Simulation summary

crystal & space group & system & theory & work function φ [eV] \\
\hline
La6Mg23Sb & Fm-3m, #225 & (110) surface plane, outermost layer La2Mg11Sb, subsurface 2 Mg & DFT (r2SCAN) & 3.58 \\